Computed values

Compound	Symmetry	Functional	Remark	Net moment per formula unit [μB]
orthorhombic Sr2NaO	No. 67	DFT-r2SCAN	-	0.00
orthorhombic BeMoB	No. 63	DFT-r2SCAN	-	0.00
tetragonal MnGe2	No. 139	DFT-PBEsol	another spin order may be lower	1.00
orthorhombic Ru2NiRe	No. 63	DFT-r2SCAN	-	0.00
tetragonal Ga4Pt3Cs	No. 123	r2SCAN+rVV10	-	0.00
cubic AlNi2O4	No. 227	DFT (LDA)	-	3.00
Sr2Mn2OSe2F2	I4/mmm	DFT-PBEsol	-	0.00
orthorhombic BiNiO4B	No. 62	r2SCAN+U	the magnetic order is undecided	0.00
tetragonal Ni12PtSn3	No. 123	DFT-r2SCAN	another spin order may be lower	3.78
orthorhombic V3B	No. 63	DFT-PBE	-	0.00
monoclinic Tl3SI	No. 12	rev-vdW-DF2	-	0.00
orthorhombic IrFe5	No. 65	DFT-r2SCAN	-	14.60